DFT results

[r2SCAN+rVV10] In2SbP (I-42d): constant-volume heat capacity at 50 K = 37.6 J/(mol K), constant-volume heat capacity at 100 K = 65.2 J/(mol K), constant-volume heat capacity at 200 K = 86.8 J/(mol K), constant-volume heat capacity at 298 K = 93.6 J/(mol K), constant-volume heat capacity at 600 K = 98.0 J/(mol K), constant-volume heat capacity at 1000 K = 99.2 J/(mol K)
[r2SCAN+U] monoclinic Mg2V3O8 (C2/m, monoclinic): constant-volume heat capacity at 50 K = 18 J/(mol K), constant-volume heat capacity at 100 K = 75 J/(mol K), constant-volume heat capacity at 200 K = 179 J/(mol K), constant-volume heat capacity at 298 K = 238 J/(mol K), constant-volume heat capacity at 600 K = 298 J/(mol K), constant-volume heat capacity at 1000 K = 315 J/(mol K)
[r²SCAN] Tb2Ti2O7 (Fd-3m): constant-volume heat capacity at 50 K = 43 J/(mol K), constant-volume heat capacity at 100 K = 92 J/(mol K), constant-volume heat capacity at 200 K = 172 J/(mol K), constant-volume heat capacity at 298 K = 213 J/(mol K), constant-volume heat capacity at 600 K = 255 J/(mol K), constant-volume heat capacity at 1000 K = 267 J/(mol K)
[r2SCAN+rVV10] Tl6TaCl12 (R-3): E_above_hull = 106 meV/atom, cohesive energy Ec = 3.26 eV/atom, DOS(EF) = 0.58 per eV per atom, bare linear specific-heat coefficient γb = 26.2 mJ/(mol K²), crystallographic density Dx = 5.26 g/cm3, formation energy per atom including spin-orbit coupling = -1.199 eV/atom
[r²SCAN] BaMgGa2Al2 (P-3m1): E_above_hull = 67 meV/atom, cohesive energy Ec = 3.07 eV/atom, DOS(EF) = 0.49 per eV per atom, bare linear specific-heat coefficient γb = 6.90 mJ/(mol K²), crystallographic density Dx = 4.24 g/cm3
[PBEsol+DMFT] trigonal Mn5Pd (P-3m1, trigonal): γel = 33.258 mJ/(mol K²)
[GGA-PBEsol] tetragonal Sc2PSe (P4/mmm, tetragonal): lowest optical phonon frequency at Γ (imaginary shown as negative) = 113.2 cm^-1, direction-averaged CLTE at 300 K = 11.21 ×10⁻⁶ K⁻¹, in-plane (⊥ c) coefficient of linear thermal expansion at 300 K = 11.28 ×10⁻⁶ K⁻¹, linear expansion coefficient α∥c at 300 K = 11.09 ×10⁻⁶ K⁻¹, Gruneisen gamma at 300 K = 1.655, constant-pressure heat capacity at 300 K = 93.60 J/(mol K)
[r2SCAN+U] Pu7AsBr12 (R-3): E_above_hull = 4 meV/atom, DOS(EF) = 0.60 per eV per atom, bare linear specific-heat coefficient γb = 28.2 mJ/(mol K²), crystallographic density Dx = 6.28 g/cm3, N(EF) including spin-orbit coupling = 0.91 per eV per atom